Computed values

Crystal & Space group & Functional & Electron band mass [mₑ] \\
\hline
zinc silicon nitride & R3m, #160 & PBEsol & 0.23 \\
GaAlN2 & R3m & PBEsol & 0.22 \\